Calculated properties

When La₃YO₆ in Ia-3, no. 206 is calculated with r2SCAN, the bulk over shear modulus is 2.67, the longitudinal sound speed is 5.68 km/s, the transverse sound speed is 2.84 km/s, the mean sound speed is 3.18 km/s, the Debye temperature is 365 K and the minimum lattice thermal conductivity is 0.94 W/(m K).
When La₂Rh₄IrB₄ in Fmmm, no. 69 is calculated with r2SCAN (remark: metallic, and in good metals electrons carry most of the heat), the bulk over shear modulus is 2.07, the longitudinal sound speed is 5.74 km/s, the transverse sound speed is 3.11 km/s, the mean sound speed is 3.47 km/s, the Debye temperature is 426 K and the minimum lattice thermal conductivity is 1.1 W/(m K).
When Zr₄InSi in P4/mcc, no. 124 is calculated with r2SCAN (remark: metallic, and in good metals electrons carry most of the heat), the bulk over shear modulus is 1.68, the longitudinal sound speed is 5.52 km/s, the transverse sound speed is 3.18 km/s, the mean sound speed is 3.53 km/s, the Debye temperature is 380 K and the minimum lattice thermal conductivity is 0.86 W/(m K).
When LaZr₂Pt₂ in I4/mmm, no. 139 is calculated with r2SCAN (remark: metallic, and in good metals electrons carry most of the heat), the bulk over shear modulus is 3.07, the longitudinal sound speed is 4.10 km/s, the transverse sound speed is 1.95 km/s, the mean sound speed is 2.20 km/s, the Debye temperature is 228 K and the minimum lattice thermal conductivity is 0.54 W/(m K).
When ScIn₂Sn in P4/mmm, no. 123 is calculated with r2SCAN (remark: metallic, and in good metals electrons carry most of the heat), the bulk over shear modulus is 3.45, the longitudinal sound speed is 3.58 km/s, the transverse sound speed is 1.64 km/s, the mean sound speed is 1.84 km/s, the Debye temperature is 192 K and the minimum lattice thermal conductivity is 0.47 W/(m K).
When Ta₃V₂B₆ in Cmmm, no. 65 is calculated with r2SCAN (remark: metallic, and in good metals electrons carry most of the heat), the bulk over shear modulus is 1.27, the longitudinal sound speed is 7.50 km/s, the transverse sound speed is 4.65 km/s, the mean sound speed is 5.12 km/s, the Debye temperature is 711 K and the minimum lattice thermal conductivity is 2.0 W/(m K).
We ran r2SCAN on ScAlF₆ in Fm-3m, no. 225 and found that its bulk over shear modulus is 2.01, its longitudinal sound speed is 8.29 km/s, its transverse sound speed is 4.53 km/s, its mean sound speed is 5.06 km/s, its Debye temperature is 627 K and its minimum lattice thermal conductivity is 1.7 W/(m K).
When Sr4ZrN4 in P-1 is calculated with r2SCAN, the bulk over shear modulus is 2.41, the longitudinal sound speed is 4.95 km/s, the transverse sound speed is 2.56 km/s, the mean sound speed is 2.86 km/s, the Debye temperature is 315 K and the minimum lattice thermal conductivity is 0.77 W/(m K).
We ran r2SCAN on PtCu2Ag in Cmmm (remark: metallic, and in good metals electrons carry most of the heat) and found that its bulk over shear modulus is 3.19, its longitudinal sound speed is 4.35 km/s, its transverse sound speed is 2.04 km/s, its mean sound speed is 2.30 km/s, its Debye temperature is 286 K and its minimum lattice thermal conductivity is 0.82 W/(m K).
When Y₂Ni₃B₆ in Cmmm, no. 65 is calculated with r2SCAN (remark: metallic, and in good metals electrons carry most of the heat), the bulk over shear modulus is 1.33, the longitudinal sound speed is 8.06 km/s, the transverse sound speed is 4.94 km/s, the mean sound speed is 5.46 km/s, the Debye temperature is 742 K and the minimum lattice thermal conductivity is 2.1 W/(m K).
We ran r2SCAN on Sc4BiAsTe2 in P2/m (remark: metallic, and in good metals electrons carry most of the heat) and found that its bulk over shear modulus is 1.63, its longitudinal sound speed is 4.59 km/s, its transverse sound speed is 2.67 km/s, its mean sound speed is 2.96 km/s, its Debye temperature is 303 K and its minimum lattice thermal conductivity is 0.65 W/(m K).
We ran r2SCAN+U on FeGeMoO₆ in P4₂nm, no. 102 and found that its bulk over shear modulus is 2.00, its longitudinal sound speed is 8.36 km/s, its transverse sound speed is 4.58 km/s, its mean sound speed is 5.10 km/s, its Debye temperature is 698 K and its minimum lattice thermal conductivity is 2.1 W/(m K).
We ran r2SCAN on CsCl-type HfOs (remark: metallic, and in good metals electrons carry most of the heat) and found that its bulk over shear modulus is 1.81, its longitudinal sound speed is 4.79 km/s, its transverse sound speed is 2.70 km/s, its mean sound speed is 3.00 km/s, its Debye temperature is 347 K and its minimum lattice thermal conductivity is 0.86 W/(m K).
We ran r2SCAN+U on ScVO₃ in R-3, no. 148 and found that its bulk over shear modulus is 2.48, its longitudinal sound speed is 8.45 km/s, its transverse sound speed is 4.33 km/s, its mean sound speed is 4.85 km/s, its Debye temperature is 650 K and its minimum lattice thermal conductivity is 1.9 W/(m K).
When Sc8Se in P-62m is calculated with r2SCAN (remark: metallic, and in good metals electrons carry most of the heat), the bulk over shear modulus is 1.48, the longitudinal sound speed is 5.81 km/s, the transverse sound speed is 3.46 km/s, the mean sound speed is 3.83 km/s, the Debye temperature is 399 K and the minimum lattice thermal conductivity is 0.87 W/(m K).
When GeIr₂Se₅ in P2/m, no. 10 is calculated with r2SCAN+rVV10, the bulk over shear modulus is 1.58, the longitudinal sound speed is 3.47 km/s, the transverse sound speed is 2.03 km/s, the mean sound speed is 2.25 km/s, the Debye temperature is 242 K and the minimum lattice thermal conductivity is 0.54 W/(m K).
When Sc4C7 in P21/c is calculated with r2SCAN (remark: metallic, and in good metals electrons carry most of the heat), the bulk over shear modulus is 1.62, the longitudinal sound speed is 8.67 km/s, the transverse sound speed is 5.04 km/s, the mean sound speed is 5.60 km/s, the Debye temperature is 731 K and the minimum lattice thermal conductivity is 2.0 W/(m K).
When MgCo₄(P₂O₇)₄ in P1, no. 1 is calculated with r2SCAN+U, the bulk over shear modulus is 1.68, the longitudinal sound speed is 5.71 km/s, the transverse sound speed is 3.29 km/s, the mean sound speed is 3.65 km/s, the Debye temperature is 472 K and the minimum lattice thermal conductivity is 1.3 W/(m K).
When Ti₅VS₁₀ in P-1, no. 2 is calculated with r2SCAN, the bulk over shear modulus is 1.27, the longitudinal sound speed is 5.86 km/s, the transverse sound speed is 3.64 km/s, the mean sound speed is 4.01 km/s, the Debye temperature is 451 K and the minimum lattice thermal conductivity is 1.0 W/(m K).
We ran r2SCAN on LaMn₂C₂ in Fddd, no. 70 (remark: metallic, and in good metals electrons carry most of the heat) and found that its bulk over shear modulus is 2.64, its longitudinal sound speed is 5.02 km/s, its transverse sound speed is 2.52 km/s, its mean sound speed is 2.82 km/s, its Debye temperature is 357 K and its minimum lattice thermal conductivity is 1.0 W/(m K).
When Cu₄Au in I4/m, no. 87 is calculated with r2SCAN (remark: metallic, and in good metals electrons carry most of the heat), the bulk over shear modulus is 3.69, the longitudinal sound speed is 4.32 km/s, the transverse sound speed is 1.93 km/s, the mean sound speed is 2.17 km/s, the Debye temperature is 277 K and the minimum lattice thermal conductivity is 0.83 W/(m K).
We ran r2SCAN on BaIrSn in C2/m, no. 12 (remark: metallic, and in good metals electrons carry most of the heat) and found that its bulk over shear modulus is 1.82, its longitudinal sound speed is 2.83 km/s, its transverse sound speed is 1.59 km/s, its mean sound speed is 1.77 km/s, its Debye temperature is 172 K and its minimum lattice thermal conductivity is 0.36 W/(m K).
When BaSrCa₆ in P-6m2, no. 187 is calculated with r2SCAN (remark: metallic, and in good metals electrons carry most of the heat), the bulk over shear modulus is 2.31, the longitudinal sound speed is 3.38 km/s, the transverse sound speed is 1.77 km/s, the mean sound speed is 1.98 km/s, the Debye temperature is 163 K and the minimum lattice thermal conductivity is 0.29 W/(m K).
We ran r2SCAN on GdCuOSe in P4/nmm, no. 129 and found that its bulk over shear modulus is 2.29, its longitudinal sound speed is 4.24 km/s, its transverse sound speed is 2.23 km/s, its mean sound speed is 2.49 km/s, its Debye temperature is 290 K and its minimum lattice thermal conductivity is 0.74 W/(m K).